DFT results

Calculations on tetragonal LaOF(101)/SnSe(100) [Pnma] with r2SCAN+rVV10 yield an ideal work of separation (W_sep) of 0.468 J/m^2, a shortest nearest-neighbor distance across the interface of 2.24 Å and a dipole potential step across the interface of -0.882 eV.